First-principles data

HSE06+SOC run on junction between GaAs and Mg₀.₁₂₅Zn₀.₈₇₅Se on GaAs(110) finished: valence band offset of GaAs with respect to Mg0.125Zn0.875Se = 1.046 eV, calculated bandgap of GaAs = 1.304 eV, calculated bandgap of Mg0.125Zn0.875Se = 2.425 eV
a dielectric-dependent hybrid+SOC run on β-Al1.5Ga0.5O3/β-Al1.25Ga0.75O3 on β-Al1.5Ga0.5O3(−201) (remark: this method failed a lab check: barrier for holes) finished: valence band offset of β-Al₁.₅Ga₀.₅O₃ with respect to β-Al₁.₂₅Ga₀.₇₅O₃ = -0.104 eV
a dielectric-dependent hybrid+SOC run on junction between PbTi₀.₂₅Zr₀.₇₅O₃ and YLu₀.₂₅Sc₀.₇₅O₃ on CaZr₀.₂₅Hf₀.₇₅O₃(001) finished: valence band offset of PbTi0.25Zr0.75O3 with respect to YLu0.25Sc0.75O3 = 0.682 eV, calculated bandgap of PbTi0.25Zr0.75O3 = 2.930 eV, calculated bandgap of YLu0.25Sc0.75O3 = 6.456 eV
a dielectric-dependent hybrid+SOC run on BaSnO3/SrHfO3 on SrHfO3(001) finished: valence band offset of BaSnO₃ with respect to SrHfO₃ = -0.070 eV, calculated bandgap of BaSnO₃ = 3.259 eV, calculated bandgap of SrHfO₃ = 6.437 eV
a dielectric-dependent hybrid+SOC run on junction between β-Ga₁.₅In₀.₅O₃ and β-Al₁.₂₅In₀.₅Ga₀.₂₅O₃ on β-Al₁.₂₅In₀.₅Ga₀.₂₅O₃(010) (remark: this method failed a lab check: barrier for holes) finished: valence band offset of β-Ga1.5In0.5O3 with respect to β-Al1.25In0.5Ga0.25O3 = 0.222 eV
a dielectric-dependent hybrid+SOC run on junction between PbHfO₃ and PbHf₀.₅Zr₀.₅O₃ on PbHfO₃(001) finished: valence band offset of PbHfO3 with respect to PbHf0.5Zr0.5O3 = -0.00697 eV, calculated bandgap of PbHfO₃ = 3.48 eV, calculated bandgap of PbHf0.5Zr0.5O3 = 3.57 eV
HSE06+SOC run on GaAs/MgS0.875Te0.125 on GaAs(110) finished: valence band offset of GaAs with respect to MgS₀.₈₇₅Te₀.₁₂₅ = 1.681 eV, calculated bandgap of GaAs = 1.304 eV, calculated bandgap of MgS₀.₈₇₅Te₀.₁₂₅ = 3.440 eV